Calculations on InSbSeTe2 [R3m, #160] with PET-OMAD-S+D3(BJ) (machine-learned potential) yield a bulk modulus B_0 of 47 GPa.
With r2SCAN+D3(BJ), we obtain for Ru2Al3 [I4/mmm] a formation energy per atom of -0.78 eV/atom.
With RPBE, we obtain for the (100) surface plane of antiperovskite La3InO [Pm-3m, #221] a RPBE molecular adsorption energy of N2 of -1.93 eV.
With DFT (r2SCAN), we obtain for Ru5PdGa6 [Immm] an average Bader volume per Ru atom of 16.3 Å³, an average Bader volume per Pd atom of 16.0 Å³ and an average Bader volume per Ga atom of 10.9 Å³.
Calculations on K4MnMo4O15 [P-3, #147] with r2SCAN+U yield an average phonon frequency of the K atoms of 125 1/cm, an average phonon frequency of the Mn atoms of 187 1/cm, an average phonon frequency of the Mo atoms of 286 1/cm and an average phonon frequency of the O atoms of 427 1/cm.
Calculations on Nb_Mo in ZnMo2O7 [P21, #4] (site 2a at 0.39 0.62 0.34) with r2SCAN with HSE06 band edges (remark: further charges may be stable) yield a zero-phonon transition energy for electron capture by the q = 0 defect of 3.09 eV, a relaxation energy for electron capture in charge state 0 of 1.39 eV, a mean phonon energy E_ph for capture of an electron by the 0 charge state of 52 meV, a Huang–Rhys factor S (lower bound, electron capture, q = 0) of 26.8, a classical electron capture barrier ΔE_b (initial charge 0) of 0.52 eV and a vertical emission energy for radiative electron capture by the 0 state of 1.70 eV.
Calculations on mobile holes (h⁺) in K2MgB4N4H20 [I41/a, #88] with HSE06+SOC (remark: The holes are so heavy that they may hop rather than move in bands, which the calculation assumes) yield a thermoelectric power at 900 K and a carrier density of 1e+18 cm⁻³ of 815 μV/K, a thermoelectric power at 900 K and a carrier density of 1e+19 cm⁻³ of 616 μV/K, a thermoelectric power at 900 K and a carrier density of 1e+20 cm⁻³ of 418 μV/K and a thermoelectric power at 900 K and a carrier density of 1e+21 cm⁻³ of 218 μV/K.
With DFT (r2SCAN), we obtain for double perovskite Sr2EuRuO6 (at 600 K) a lattice thermal conductivity (k_L) of 1.7 W/m-K, a lattice thermal conductivity κ_l in the absence of isotopic disorder of 1.7 W/m-K, a phonon thermal conductivity for a grain size of 100 nm of 1.5 W/m-K, a thermal diffusivity α (lattice only) of 0.62 mm²/s, a constant-volume heat capacity of 2.81 MJ/(m³ K) and a heat-capacity-weighted phonon–phonon linewidth in per cent of frequency of 6.2.
Calculations on GeP2 [Pa-3] (at 8 GPa) with hybrid DFT (HSE06) (remark: without LO-TO splitting) yield a highest phonon wavenumber at q = 0 (without LO–TO splitting) of 522 1/cm.
With r2SCAN+rVV10 with HSE06 band edges, we obtain for H_i in K2GeSe3 [P-1, #2] a zero-phonon transition energy for electron capture by the q = 0 defect of 1.47 eV and a relaxation energy for electron capture in charge state 0 of 1.41 eV.
Calculations on mobile holes (h⁺) in MgTiIrGa [F-43m, #216] with r2SCAN+SOC (remark: The undoped crystal's own electrons and holes change the coefficient by 10 μV/K or more up to 10¹⁸ per cm³ at 900 K, and the second set's often at heavier doping and lower temperature too. Those values hang on the gap, and on giving electrons and holes the same relaxation time. HSE06 gives these bands a gap of 1.49 eV) yield a maximum PF/τ at 300 K of 20 ×10¹⁰ W/(m K² s), a maximum PF/τ at 600 K of 69 ×10¹⁰ W/(m K² s) and a maximum PF/τ at 900 K of 110 ×10¹⁰ W/(m K² s).
Calculations on TbHoO2(CN2) [P3m1, #156] with DFT (r2SCAN) yield a valence-band hole effective mass within the ab plane of 2.8 m₀ and an effective hole mass along the crystallographic c axis of 3.3 m₀.
With r2SCAN+rVV10, we obtain for cubic SrCl2 (110) deposited on orthorhombic Si2CN4 (100) a work of separation of 0.748 J/m², a minimum atom–atom distance between film and substrate of 2.15 Å and an interface dipole Δ of -1.77 eV.
With PBEsol+DMFT, we obtain for the (10-11) surface plane of Ti2Cr2C3 [R-3m, #166] (7.6 Å film) a largest lasting magnetic moment of any d shell in the paramagnetic regime of 0.791 μ_B, a largest unscreened (instantaneous) d-shell local moment of 2.047 μ_B and a mass enhancement m*/m of 1.433.
With r2SCAN+rVV10 with HSE06 band edges, we obtain for In on Sr's site in SrIn2Se4 [Fddd] (site 16f at 0.12 0.37 0.12) (remark: further charges may be stable) a (+1/0) level relative to the valence band maximum of 0.91 eV, a (+1/0) level's depth below the conduction band minimum of 1.64 eV, a (0/-1) level relative to the valence band maximum of 1.29 eV and a (0/-1) level's depth below the conduction band minimum of 1.27 eV.
Calculations on LaRhPt2Ga4 [R-3m, #166] with DFT (r2SCAN) yield an imaginary dielectric function ε_2 (interband only) at 0.5 eV of 20, an imaginary dielectric function ε_2 (interband only) at 0.75 eV of 44, an imaginary dielectric function ε_2 (interband only) at 1 eV of 49, an imaginary dielectric function ε_2 (interband only) at 1.25 eV of 29, an imaginary dielectric function ε_2 (interband only) at 1.5 eV of 19 and an imaginary dielectric function ε_2 (interband only) at 2 eV of 14.
With r2SCAN with HSE06 band edges, we obtain for interstitial H in AgTaO3 [R-3c] (in equilibrium with the phases into which the crystal would decompose) (remark: further charges may be stable) an E_form (E_F at midgap) of 0.87 eV.
Calculations on Ca2Sc4P3O2 [I4/mmm] with DFT (r2SCAN) yield an imaginary dielectric function ε_2 (interband only) at 0.5 eV of 11, an imaginary dielectric function ε_2 (interband only) at 0.75 eV of 15, an imaginary dielectric function ε_2 (interband only) at 1 eV of 6.0, an imaginary dielectric function ε_2 (interband only) at 1.25 eV of 7.4, an imaginary dielectric function ε_2 (interband only) at 1.5 eV of 12 and an imaginary dielectric function ε_2 (interband only) at 2 eV of 3.7.
Calculations on Cd3MnTe4 [Pmm2, #25] with DFT (r2SCAN) yield a mean Mn spin moment together with the spin it induces in its surroundings of 4.94 μ_B.
Calculations on amorphous Si41N21H38 (at.%, ρ = 2.170 g/cm³) with r2SCAN+rVV10 (remark: a learned potential made the glass) yield an isochoric specific heat capacity from harmonic phonons at 500 K of 1.18 kJ/(kg K) and an isochoric specific heat capacity from harmonic phonons at 600 K of 1.27 kJ/(kg K).
With DFT (r2SCAN), we obtain for Zr3Pd4Sb2As2 [I-42m] an orientationally averaged effective hole mass (harmonic average) of 0.403 m₀.
With DFT (r2SCAN), we obtain for Pd12AlSn3 [P4/mmm] a formation energy per atom of -0.52 eV/atom.
Calculations on the (N_O + Na_i) complex in low quartz (silicon(IV) oxide) with DFT (r2SCAN) (remark: the host may rearrange around N_O–Na_i(-2); some electrons of N_O–Na_i(-2) may be the host's own) yield a metastable (-1/-2) level relative to the valence band maximum of 5.94 eV.
With DFT (r2SCAN), we obtain for BaCaTaN3 [Cc, #9] (carriers: electrons, per-atom: 0.05) a T_c at 0.05 e/atom electron doping (r2SCAN) of 10.2 K, an anisotropic T_c at a doping of 0.05 electrons per atom (r2SCAN) of 10.8 K, a λ (r2SCAN, electron doping of 0.05 e/atom) of 0.87 and a logarithmic average phonon frequency ω_log at a doping of 0.05 electrons per atom in r2SCAN of 17.2 meV.